Simulation summary

At the r2SCAN level, InGaAs₂ (space group P4̄2c) shows an E_f of -0.40 eV atom⁻¹.